According to r2SCAN+rVV10, Fm-3m Co2MnGe(100) on Pm-3m BaZrO3(100), fit 2 (remark: this method failed a lab check: work of separation) has a work of separation W_sep of 2.96 J/m².
According to HSE, In2SnGeTe4 [P2/m] has a theoretical E_gap with SO coupling of 0.00 eV.
According to r²SCAN, MnPt7Ge2 [I4/mmm] has a formation energy per atom of -0.46 eV atom⁻¹.
At the r2SCAN+rVV10 level, lanthanum monogermanide [Pnma] (remark: the magnetic order is undecided) shows a highest magnetic moment on any atom of 0.06 Bohr magnetons, a μ_0M_s of 0.00 T, an abs((N_↑ − N_↓)/(N_↑ + N_↓)) at EF of 0.00 % and an E(lowest non-FM order) − E(FM) of -3 meV per magnetic atom.